Computed values

crystal, space group, method, remark, result
LaAlO3, Imma, PET-OMat-S (machine-learned potential), -, unit-cell volume (Z = 4) 222.8 Å³
CaAgS2, P4/mmm, TPSS, -, unit-cell volume (4 atoms) 83.40 Å³; volume per atom 20.85 Å³
CaCoCrWSe6, P-1, r2SCAN, -, unit-cell volume (60 atoms) 1354 Å³
ZrCo2Al, I4/mmm, r2SCAN, -, unit-cell volume 110.4 Å³; number of atoms in the cell 8
CoTa2O7, P-1, r2SCAN+U+rVV10, -, unit-cell volume (80 atoms) 913.6 Å³; volume per atom 11.42 Å³
Ca5Ga2N4, Cmce, r2SCAN, -, unit-cell volume (44 atoms) 767.4 Å³; volume per atom 17.44 Å³
Mg2Zn3O5, Imm2, r2SCAN+rVV10, -, unit-cell volume (20 atoms) 234.3 Å³
AlCu, R-3m, PET-OMAD-S (machine-learned potential), -, "unit-cell volume (hexagonal axes, Z = 3) 79.50 Å³"
CaLaCoNbO6, Pc, r2SCAN, -, unit-cell volume 246.6 Å³; number of atoms in the cell 20; volume per atom 12.33 Å³
HfNbZn6, P4/mmm, PBEsol, -, unit-cell volume (Z = 1) 121.0 Å³; volume per atom 15.12 Å³
In4SnSe4, Pa-3, r2SCAN0, -, unit-cell volume 2115 Å³; number of atoms in the cell 72
AcLaTl2Se4, P2/m, HSE06, -, unit-cell volume (8 atoms) 268.6 Å³
ThSi2-type YSi2, -, r2SCAN, -, unit-cell volume (12 atoms) 229.9 Å³; volume per atom 19.16 Å³
Zn6WTeN8, Pm, PBEsol, -, unit-cell volume 197.0 Å³; number of formula units Z 1
Ni2TiSn, Fm-3m, BLYP, -, unit-cell volume 240.3 Å³; number of formula units Z 4
LiBaVO4, P63, r2SCAN, -, unit-cell volume 215.2 Å³; number of atoms in the cell 14; volume per atom 15.37 Å³
MnPtSe2S2, P2/m, rev-vdW-DF2, not the ground state, unit-cell volume 115.7 Å³; number of formula units Z 1
CaSn2N2, R-3m, HSE06+D3, -, unit-cell volume (hexagonal axes) 255.5 Å³; number of atoms in the cell 15
Tl2LiBiCl6, P4/mmm, PBEsol, -, unit-cell volume 288.3 Å³; number of formula units Z 1
GeSi2C3, P3m1, r2SCAN, -, unit-cell volume (12 atoms) 130.2 Å³
Sc2Si, Cmcm, optB88-vdW, -, unit-cell volume 244.5 Å³; number of atoms in the cell 12
NiAs-type SnCu, -, r2SCAN, -, unit-cell volume 74.35 Å³; number of atoms in the cell 4
Mg3AsN, P63/mmc, r2SCAN, -, unit-cell volume 309.4 Å³; number of atoms in the cell 20
SrPdNiSi5, Imm2, r2SCAN, -, unit-cell volume 264.7 Å³; number of formula units Z 2; volume per atom 16.55 Å³